Calculated properties

Within GGA-PBEsol, copper indium tin selenide (CuInSnSe$_{4}$) in No. 82 is found to have a unit cell volume (Z = 2) of 364.1 Å³ and a volume per atom of 26.01 Å³.